At the r²SCAN+rVV10 level, HgCsBr (Fmmm, No. 69) shows a conduction-band density-of-states effective mass of 0.72 m0, a N_c at room temperature of 1.5e+19 per cm³, an E_CB2 − E_CB1 of 0.21 eV, a hole effective mass of 0.41 m0, a valence-band density-of-states effective mass of 0.74 m0 and an effective density of states in the valence band at room temperature of 1.6e+19 per cm³.
At the PBE+D3 level, inverse spinel NiFe2O4 (Imma) (remark: D3 may have made this false) shows an E_f of -1.2 eV/atom. As measured, NiFe2O4 (Fd-3m) has a formation enthalpy of -1084 kJ/mol (298 K).
At the HSE06 hybrid DFT level, the (001) facet of TiCa4N4 (P-1, No. 2) (top layer Ca, then CaN, from the bulk band edges) shows a surface IP of 2.6 eV.
At the r²SCAN+U+rVV10 level, CoNaCsBr4 (P2_1/m, No. 11) shows a paramagnetic Curie temperature θ_p of -6.1 K.
According to GGA-PBEsol, Na2LiN9 (C2/m) has a mean atomic volume of 13 Å3/atom.
According to r2SCAN meta-GGA, SnCu4La2Ge3 (P-4m2, No. 115) has a N(E_F) with SOC of 0.36 per eV per atom.
At the r2SCAN meta-GGA level, the (010) facet of TiGeSi (Cmcm, No. 63) shows a workfunction of 4.2 eV.
At the r2SCAN meta-GGA level, MnIr2Al3 (P-3m1) shows a magnetization M of 0.0 μB per atom.
According to r²SCAN+rVV10, C8H10CdK2N2 (C2/c, No. 15) has a conduction-band effective mass along b of 1.7 m0, a m_e* at 5° from the ab-plane normal of 6.6 m0 and an effective electron mass at 5° to the a direction of 7.8 m0.
At the HSE06 + SOC level, holes in ZnMg3O4 (Cmmm, No. 65) shows a highest power factor normalised by the relaxation time at room temperature of 57 ×10¹⁰ W/(m K² s), a highest power factor normalised by the relaxation time at 600 K of 81 ×10¹⁰ W/(m K² s) and a highest power factor normalised by the relaxation time at 900 K of 91 ×10¹⁰ W/(m K² s).
At the r2SCAN meta-GGA level, NiLaSb (P6_3mc, No. 186) shows a bare conduction-electron plasma energy E_p of 2.18 eV, a lowest principal unscreened plasma frequency of 1.35 eV, an energy of the lowest-lying plasmon of 13.03 eV, a fraction of incident sunlight absorbed by an opaque specimen of 54 %, a visible transmittance T_vis at a film thickness of 10 nm of 37 % and a width of the hyperbolic frequency range of 0.11 eV.
According to r²SCAN with the coupling to phonons, beta-ZrSi (Cmcm, No. 63) has a linear specific heat coefficient γ_el (r2SCAN, incl. any SOC correction) of 1.34 mJ/(mol K²).
At the revPBE level, Ca5(PO4)3F (P63/m) shows a K_0 of 70 GPa. When it is measured, the bulk modulus is 94 GPa (apatite, powder, natural mineral, isotropic compact, extrapolated from high pressure to full density, ultrasonic wave propagation).
At the r²SCAN + SOC level, conduction-band electrons in MgCaBaTe3 (Cmcm, No. 63) shows a highest power factor normalised by the relaxation time at room temperature of 3.0 ×10¹⁰ W/(m K² s), a highest power factor normalised by the relaxation time at 600 K of 8.4 ×10¹⁰ W/(m K² s) and a highest power factor normalised by the relaxation time at 900 K of 15 ×10¹⁰ W/(m K² s).
At the r2SCAN meta-GGA level, Al2Cr3B2 (Cmmm, No. 65) shows a logarithmic volume derivative of the magnetic moment of 2.31 and a hydrostatic bulk modulus of 158 GPa.
According to r2SCAN meta-GGA, AmCuOSe (P4/nmm, No. 129) has a L* of 56, a colour parameter a* of -1, a yellowness (b*) of -9 and a colour coordinate C* (CIELAB) of 9.
At the r2SCAN meta-GGA level, ScY3 (Pmm2, No. 25) shows a real dielectric function ε_1(633 nm) of -0.19 and an imaginary part of the dielectric function at 633 nm of 20.
According to r2SCAN meta-GGA, the (110) facet of Ru2Bi2O7 (Fd-3m, No. 227) (top layer 2 O, then BiRu) has a workfunction of 4.4 eV.
At the r²SCAN+U level, CuAg2F4 (I4/mmm, No. 139) shows a first-neighbor distance r(Cu–F) of 1.89 Å and a first-neighbor distance r(Ag–F) of 2.27 Å.
At the r²SCAN+rVV10 level, cubic Ir2P(100) on tetragonal SrS2(001) (remark: this method failed a lab check: work of separation) shows a work of interfacial separation of 3.03 J m-2.
At the r2SCAN meta-GGA level, Pr4C2Cl5 (Immm, No. 71) shows an imaginary part of the interband dielectric function at 3 eV of 11 and an imaginary part of the interband dielectric function at 5 eV of 1.2.
At the derived from AMSET without the carriers' screening of phonons (r²SCAN's bands fitted to HSE06's, with spin-orbit coupling), and from the phonons' Boltzmann equation (r²SCAN+rVV10) level, SnGa2Te (I-42d, No. 122) shows a ZT_max (p-type, T = 600 K, κ_ph scaled from 300 K) of 0.394.
At the r²SCAN+rVV10 level, BaRb2GeBr6 (P2_1/c, No. 14) shows a mean Bader charge on rubidium atoms of 0.85 e, a mean Bader charge on barium atoms of 1.54 e, a mean Bader charge on germanium atoms of 1.05 e and a mean Bader charge on bromine atoms of -0.72 e.
At the r2SCAN meta-GGA level, Cd4SrLi8 (I4/mmm, No. 139) shows a Fermi-level density of states of 0.44 per eV per atom.
At the r2SCAN meta-GGA level, CuCo3Y2Ge4 (P-4m2, No. 115) shows an Y 4d orbital occupancy per atom of 2.2, an E_F-referenced center of mass of the occupied Y 4d partial DOS of -2.73 eV, a Co 3d orbital occupancy per atom of 8.0, an E_F-referenced center of mass of the occupied Co 3d partial DOS of -1.72 eV, a Cu 3d orbital occupancy per atom of 9.7 and an E_F-referenced center of mass of the occupied Cu 3d partial DOS of -3.52 eV.
At the r²SCAN+rVV10 level, Ga2Te3 (Cc) shows a DOS-weighted average of E − E_VBM over occupied Te 5p states of -2.74 eV.
At the r2SCAN meta-GGA level, amorphous Fe39B33Co28 (remark: a learned potential made the glass) shows a harmonic vibrational heat capacity per unit mass at 500 K of 0.545 J/g·K and a harmonic vibrational heat capacity per unit mass at 600 K of 0.558 J/g·K.
At the r2SCAN meta-GGA level, MnCr3As4 (P2/m, No. 10) shows a V_zz(Mn) of -2.26 ×10²¹ V/m², a quadrupole asymmetry parameter for manganese of 0.12, a modulus of the manganese nuclear quadrupole coupling e²Qq/h of 18.1 MHz and a highest pure quadrupole resonance frequency of manganese of 5.40 MHz.
At the r2SCAN meta-GGA level, NiRhSi (P4/nmm) shows a mean atomic volume of 12 Å3/atom.
According to r²SCAN+rVV10, InNaTeSe (Cc, No. 9) has a modulus of the indium nuclear quadrupole coupling e²Qq/h of 150 MHz, a highest pure quadrupole resonance frequency of indium of 24.9 MHz, a V_zz(Te) of -33.0 ×10²¹ V/m², a quadrupole asymmetry parameter for tellurium of 0.76, a V_zz(Se) of -21.5 ×10²¹ V/m² and a quadrupole asymmetry parameter for selenium of 0.60.
At the HSE06 hybrid DFT level, PdTl3F6 (I4/m, No. 87) shows a theoretical bandgap energy of 2.0 eV.
According to MACE-MPA-0 (machine-learned potential), Lu3MgN (Pm-3m, No. 221) has a mean atomic volume of 21 Å3/atom.